First-principles data

formula & symmetry & method & result \\
\hline
FePdPtZn & I-4m2 & r²SCAN & ρλ figure of merit along the worst transport axis 18.6 ×10⁻¹⁶ Ω m²; current spin polarization 89 % \\
AgZn$_{2}$AlTe$_{4}$ & I$\bar{4}$2m & r²SCAN+rVV10 with HSE06 band edges & p-type limit of E$_{F}$ − E$_{V}$ 0.26 eV; depth of the n-type pinning level below E$_{C}$ 0.97 eV \\